Hf<sub>2</sub>Co<sub>2</sub>Pt [P4/mbm, #127] / r²SCAN / energy above hull 114 meV/atom / cohesive energy 6.12 eV/atom / states at Fermi level 0.62 per eV per atom / unenhanced Sommerfeld coefficient 7.35 mJ/(mol K²) / density 14.39 g/cm³ / formation energy with spin-orbit coupling -0.555 eV/atom
La12Fe6Zn [Immm] / r²SCAN / energy above hull 169 meV/atom / cohesive energy 3.90 eV/atom / states at Fermi level 0.95 per eV per atom / unenhanced Sommerfeld coefficient 42.8 mJ/(mol K²) / density 6.39 g/cm³
Sr2RhPd4Sn3 [P-4m2] / r²SCAN / energy above hull 108 meV/atom / cohesive energy 4.12 eV/atom / states at Fermi level 0.74 per eV per atom / unenhanced Sommerfeld coefficient 17.5 mJ/(mol K²) / density 8.01 g/cm³ / formation energy with spin-orbit coupling -0.594 eV/atom
VCrGaN [P-3m1, #164] / r²SCAN / energy above hull 75 meV/atom / cohesive energy 4.61 eV/atom / states at Fermi level 0.59 per eV per atom / unenhanced Sommerfeld coefficient 5.52 mJ/(mol K²) / density 6.60 g/cm³
ZrCo2Pt [P4/mmm] / r²SCAN / energy above hull 151 meV/atom / cohesive energy 5.66 eV/atom / states at Fermi level 0.53 per eV per atom / unenhanced Sommerfeld coefficient 5.00 mJ/(mol K²) / density 11.77 g/cm³ / formation energy with spin-orbit coupling -0.447 eV/atom
Mn2Co5Ga3 [R-3m] / r²SCAN / energy above hull 0.0 meV/atom / cohesive energy 4.08 eV/atom / states at Fermi level 0.45 per eV per atom / unenhanced Sommerfeld coefficient 10.6 mJ/(mol K²) / density 8.78 g/cm³
Sr2Pd4GaAs3 [P-4m2] / r²SCAN / energy above hull 66 meV/atom / cohesive energy 3.97 eV/atom / states at Fermi level 0.56 per eV per atom / unenhanced Sommerfeld coefficient 13.2 mJ/(mol K²) / density 7.51 g/cm³
TaNbAl6 [P4/mmm] / r²SCAN / energy above hull 0.0 meV/atom / cohesive energy 4.92 eV/atom / states at Fermi level 0.14 per eV per atom / unenhanced Sommerfeld coefficient 2.72 mJ/(mol K²) / density 5.76 g/cm³ / formation energy with spin-orbit coupling -0.423 eV/atom
Zr<sub>2</sub>NiAl [P2<sub>1</sub>/m, #11] / r²SCAN / energy above hull 74 meV/atom / cohesive energy 5.35 eV/atom / states at Fermi level 0.70 per eV per atom / unenhanced Sommerfeld coefficient 6.56 mJ/(mol K²) / density 6.31 g/cm³
Y2PtSi2 [C2/m] / r²SCAN / energy above hull 15 meV/atom / cohesive energy 5.77 eV/atom / states at Fermi level 0.49 per eV per atom / unenhanced Sommerfeld coefficient 5.75 mJ/(mol K²) / density 7.13 g/cm³ / formation energy with spin-orbit coupling -1.116 eV/atom
Y<sub>4</sub>RuCd [F-43m, #216] / r²SCAN / energy above hull 1 meV/atom / cohesive energy 4.30 eV/atom / states at Fermi level 0.85 per eV per atom / unenhanced Sommerfeld coefficient 12.00 mJ/(mol K²) / density 5.98 g/cm³
NbSe<sub>3</sub> [P2<sub>1</sub>/m, #11] / r2SCAN+rVV10 / energy above hull 0.0 meV/atom / cohesive energy 4.52 eV/atom / states at Fermi level 0.18 per eV per atom / unenhanced Sommerfeld coefficient 1.68 mJ/(mol K²) / density 6.26 g/cm³ [expt.: NbSe3 (monoclinic, Pm): density = 6.406 g/cm³]
L21 Ni<sub>2</sub>MnGe / r²SCAN / energy above hull 20 meV/atom / cohesive energy 4.39 eV/atom / states at Fermi level 0.52 per eV per atom / unenhanced Sommerfeld coefficient 4.92 mJ/(mol K²) / density 8.48 g/cm³
Rh<sub>5</sub>Pd<sub>2</sub>Pt<sub>5</sub> [C2/m, #12] / r²SCAN / energy above hull 33 meV/atom / cohesive energy 5.31 eV/atom / states at Fermi level 1.38 per eV per atom / unenhanced Sommerfeld coefficient 39.0 mJ/(mol K²) / density 16.06 g/cm³ / formation energy with spin-orbit coupling -0.001 eV/atom
TiVPt<sub>6</sub> [P4/mmm, #123] / r²SCAN / energy above hull 2 meV/atom / cohesive energy 6.15 eV/atom / states at Fermi level 0.57 per eV per atom / unenhanced Sommerfeld coefficient 10.64 mJ/(mol K²) / density 17.6 g/cm³ / formation energy with spin-orbit coupling -0.701 eV/atom
BaAl [P6<sub>3</sub>/mmc, #194] / r2SCAN+rVV10 / energy above hull 28 meV/atom / cohesive energy 3.23 eV/atom / states at Fermi level 0.32 per eV per atom / unenhanced Sommerfeld coefficient 1.50 mJ/(mol K²) / density 3.26 g/cm³ [expt.: BaAl (phase not stated): density = 3.924 g/cm³ (X-ray density)]
LaMgGeH [P4/nmm, #129] / r²SCAN / energy above hull 0.0 meV/atom / cohesive energy 3.73 eV/atom / states at Fermi level 0.03 per eV per atom / unenhanced Sommerfeld coefficient 0.28 mJ/(mol K²) / density 5.17 g/cm³
Sc6AgAl2 [P42/mnm] / r²SCAN / energy above hull 72 meV/atom / cohesive energy 4.05 eV/atom / states at Fermi level 0.87 per eV per atom / unenhanced Sommerfeld coefficient 18.45 mJ/(mol K²) / density 3.69 g/cm³
Ti3VC4 [I4/mmm] / r²SCAN / energy above hull 21 meV/atom / cohesive energy 7.01 eV/atom / states at Fermi level 0.29 per eV per atom / unenhanced Sommerfeld coefficient 5.44 mJ/(mol K²) / density 5.14 g/cm³
Ag<sub>3</sub>TeS [R-3, #148] / r²SCAN / energy above hull 100 meV/atom / cohesive energy 2.77 eV/atom / states at Fermi level 0.55 per eV per atom / unenhanced Sommerfeld coefficient 6.45 mJ/(mol K²) / density 7.36 g/cm³ / formation energy with spin-orbit coupling -0.009 eV/atom
MgCrB<sub>14</sub> [Imma, #74] / r²SCAN / energy above hull 68 meV/atom / cohesive energy 5.84 eV/atom / states at Fermi level 0.11 per eV per atom / unenhanced Sommerfeld coefficient 4.0 mJ/(mol K²) / density 3.05 g/cm³
Ca2Ir3PtSi4 [P-4m2] / r²SCAN / energy above hull 69 meV/atom / cohesive energy 5.95 eV/atom / states at Fermi level 0.56 per eV per atom / unenhanced Sommerfeld coefficient 13.1 mJ/(mol K²) / density 9.52 g/cm³ / formation energy with spin-orbit coupling -0.947 eV/atom
YSc<sub>4</sub>Sb<sub>5</sub> [Immm, #71] / r2SCAN+rVV10 / energy above hull 14 meV/atom / cohesive energy 4.69 eV/atom / states at Fermi level 0.14 per eV per atom / unenhanced Sommerfeld coefficient 3.2 mJ/(mol K²) / density 5.59 g/cm³ / formation energy with spin-orbit coupling -1.173 eV/atom
Cs4RbTlBi2 [P-6m2] / r2SCAN+rVV10 / energy above hull 84 meV/atom / cohesive energy 1.83 eV/atom / states at Fermi level 0.52 per eV per atom / unenhanced Sommerfeld coefficient 9.76 mJ/(mol K²) / density 5.11 g/cm³ / formation energy with spin-orbit coupling -0.432 eV/atom